Calculated properties

Q: What does r²SCAN+U give for triclinic sodium manganese fluoride Na5Mn3F12 (#2)?
A: The highest magnetic moment on any atom is 4.22 μ_B, the saturation magnetization is 0.19 T and the energy gain of the FM state over the most stable alternative spin configuration is -20 meV per magnetic atom.

Task: estimate the r²SCAN result for rhombohedral lithium tungsten rhenium oxide Li2WReO6 (#146).
Answer: highest magnetic moment on any atom 1.18 μ_B, saturation magnetization 0.00 T and energy gain of the FM state over the most stable alternative spin configuration -143 meV per magnetic atom